Simulation summary

Formula	Symmetry	Theory	Remark	Result
Sc3NiZn2	Cmmm	PBEsol	-	volume of the conventional unit cell (12 atoms) 204.0 Å³
Ga2InN3	No. 164	PET-OMat-S (machine-learned potential)	-	unit cell volume (Z = 2) 130.4 Å³
CrPd2Ni3P3	No. 38	SevenNet-l3i5 (machine-learned potential)	-	volume of the unit cell (18 atoms) 218.6 Å³; volume per atom 12.14 Å³
Zr2Se	No. 194	GFN1-xTB (tight binding)	doubtful: it relaxed to a cell whose proportions differ from the given one's by over 8%	cell volume (Z = 2) 160.1 Å³
VRh	No. 10	LDA	-	cell volume V (6 atoms) 77.67 Å³
LiLaIn6	No. 123	r2SCAN	-	unit cell volume (8 atoms) 199.8 Å³; volume per atom 24.98 Å³
V2Mn3Si	No. 166	SevenNet-l3i5 (machine-learned potential)	-	unit cell volume (hexagonal axes) 219.2 Å³; number of atoms in the cell 18
TiNb5Ge6Sb5Te	No. 99	r2SCAN	-	cell volume V 345.1 Å³; number of formula units Z 1; volume per atom 19.17 Å³
W2CoCu	No. 123	r2SCAN	-	unit cell volume (Z = 1) 53.41 Å³
LaReIrSi2	No. 119	r2SCAN	-	conventional cell volume (Z = 2) 181.3 Å³
rock salt BaS	No. 225	rev-vdW-DF2	-	conventional cell volume (Z = 4) 259.1 Å³
InGaN2	No. 33	r²SCAN+rVV10	-	cell volume (16 atoms) 211.4 Å³
SiSe	No. 12	r²SCANh	-	unit cell volume 220.4 Å³; number of formula units Z 4
NaPtF6	No. 149	r2SCAN	-	conventional cell volume (Z = 1) 114.6 Å³
Sc2ZrPd2Pt	No. 71	HSE06	-	volume of the unit cell (12 atoms) 224.7 Å³
PtPd2Au	No. 123	r2SCAN	-	volume of the conventional unit cell (Z = 1) 62.42 Å³
InGaZnO4	No. 160	PET-OMAD-S (machine-learned potential)	-	unit-cell volume (hexagonal axes) 245.6 Å³; number of atoms in the cell 21; volume per atom 11.70 Å³
K2Ra2BaO4	No. 8	r2SCAN	-	conventional cell volume (Z = 2) 440.5 Å³
NaSrLaF6	No. 143	r2SCAN	-	conventional cell volume 127.1 Å³; number of atoms in the cell 9
Zr9O2N4	No. 165	r2SCAN	-	cell volume V (30 atoms) 433.2 Å³
hcp Sc	-	r2SCAN	-	unit-cell volume (2 atoms) 49.76 Å³
Ta2MoN5	No. 12	r2SCAN	-	unit-cell volume (Z = 4) 388.8 Å³
MgCdHgS3	No. 21	r2SCAN	-	volume of the unit cell (Z = 4) 591.8 Å³
BeMg3Te3S	Cm	PBEsol	-	cell volume V 436.7 Å³; number of formula units Z 2